Calculated properties

crystal	theory	remark	calculated lower sheet's gap [eV]	calculated upper sheet's gap [eV]
YOI/WSeTe van der Waals heterostructure	HSE06 with r²SCAN's spin-orbit shift	-	1.49	4.44
ScOBr on WSTe	HSE06 with r²SCAN's spin-orbit shift	-	1.65	4.83
SrFI/HfS$_2$ van der Waals heterostructure	HSE06 with r²SCAN's spin-orbit shift	-	2.01	5.42
MgI$_2$/MoS$_2$ van der Waals heterostructure	HSE06 with r²SCAN's spin-orbit shift	-	2.07	4.25
MoSi$_2$N$_4$/MgAl$_2$S$_4$ van der Waals heterostructure	HSE06 with r²SCAN's spin-orbit shift	-	3.02	2.40
WSe$_2$/ZrNI van der Waals heterostructure	HSE06 with r²SCAN's spin-orbit shift	-	1.168	1.720
LaOI/HgI$_2$ van der Waals heterostructure	HSE06 with r²SCAN's spin-orbit shift	-	2.56	4.50
HfSe2 on PtTeSe	HSE06 with r²SCAN's spin-orbit shift	-	1.131	1.132
WS$_2$/MoTe$_2$ van der Waals heterostructure	HSE06 with r²SCAN's spin-orbit shift	-	1.367	2.044
WS2 on ZrNCl	HSE06 with r²SCAN's spin-orbit shift	-	2.88	2.04
ZrSeS/Mo$_{0.75}$W$_{0.25}$Se$_2$ van der Waals heterostructure	HSE06 with r²SCAN's spin-orbit shift	-	1.776	1.376
MoSTe on HfSeS	HSE06 with r²SCAN's spin-orbit shift	unreliable, as it has next to no gap	1.411	1.490